Computed values

compound & space group & theory & remark & result \\
\hline
triclinic RhMo$_2$Te$_4$ & No. 2 & r²SCAN+rVV10 & - & mass per unit volume 7.63 g/cm^3; energy relative to competing phases 9 meV per atom; E$_{coh}$ per atom 4.32 eV/atom; total DOS at the Fermi energy 0.36 per eV per atom \\
tetragonal Lu$_3$O$_4$At & No. 123 & HSE06 & - & mass per unit volume 9.373 g/cm^3; ⟨d$_{NN}$⟩ 2.356 Å; a 3.900 Å; c 9.305 Å; mean first-shell distance at the Lu site 2.252 Å \\
amorphous Sn39Zn36Ga25 oxide & - & r²SCAN+rVV10 & a learned potential made the glass & mass density ρ$_m$ 6.037 g/cm^3; E 120.913 GPa; average coordination number of the cations 5.038; average bond length d$_{avg}$ 2.007 Å; formation energy per atom -1.770 eV/atom \\
orthorhombic RaZrS$_3$ & No. 62 & r²SCAN+rVV10 & - & mass per unit volume 5.37 g/cm^3; energy relative to competing phases -17 meV per atom; E$_{coh}$ per atom 5.49 eV/atom \\
AgAu5Cd2 & I4/mmm & r2SCAN & - & mass per unit volume 15.19 g/cm^3; ⟨d$_{NN}$⟩ 2.935 Å; a 5.909 Å; c 8.248 Å; mean distance d$_{avg}$ of the 12 nearest atoms from the Cd site 2.942 Å \\
cubic Pd$_{37}$Se$_{30}$ & No. 221 & r2SCAN & - & mass per unit volume 8.44 g/cm^3; energy relative to competing phases 4 meV per atom; E$_{coh}$ per atom 3.75 eV/atom; total DOS at the Fermi energy 0.49 per eV per atom \\
rhombohedral AsNaS$_{2}$Sc$_{2}$ & R$\bar{3}$m & r2SCAN & - & mass per unit volume 3.39 g/cm^3; energy relative to competing phases 38 meV per atom; E$_{coh}$ per atom 4.82 eV/atom \\
monoclinic Ba$_2$MnO$_3$ & No. 15 & r²SCAN+U & - & mass per unit volume 5.86 g/cm^3; energy relative to competing phases -20 meV per atom \\
monoclinic PaCu$_2$As$_2$ & No. 12 & r²SCAN+rVV10 & - & mass per unit volume 9.10 g/cm^3; energy relative to competing phases 72 meV per atom; E$_{coh}$ per atom 4.79 eV/atom; total DOS at the Fermi energy 0.31 per eV per atom \\
TaMn3 & P3m1 & PBEsol & - & mass per unit volume 11.67 g/cm^3; energy relative to competing phases 21 meV per atom; total DOS at the Fermi energy 1.40 per eV per atom \\
orthorhombic Hf$_2$TiGeO$_8$ & No. 21 & r2SCAN & - & mass per unit volume 6.727 g/cm^3; ⟨d$_{NN}$⟩ 1.941 Å; a 5.451 Å; b-axis length 10.06 Å; c 5.451 Å; mean distance d$_{avg}$ of the 6 nearest atoms from the Ti site 1.973 Å \\
rhombohedral NiCoIr$_2$O$_6$ & No. 146 & r²SCAN+U & - & mass per unit volume 9.54 g/cm^3; energy relative to competing phases 133 meV per atom; total DOS at the Fermi energy 0.28 per eV per atom \\
Th2SbTe & R-3m & r2SCAN & - & mass per unit volume 9.25 g/cm^3; energy relative to competing phases 26 meV per atom; E$_{coh}$ per atom 5.32 eV/atom; total DOS at the Fermi energy 0.78 per eV per atom \\
rhombohedral Sm$_3$TmO$_6$ & No. 148 & r²SCAN+rVV10 & - & mass per unit volume 7.63 g/cm^3; energy relative to competing phases -2 meV per atom \\
CrTi2(PO4)3 & C2/c & r²SCAN+U & - & mass per unit volume 3.22 g/cm^3 \\
monoclinic V$_4$CrRh & No. 8 & r2SCAN & - & mass per unit volume 7.60 g/cm^3; energy relative to competing phases 78 meV per atom; E$_{coh}$ per atom 4.78 eV/atom; total DOS at the Fermi energy 0.77 per eV per atom \\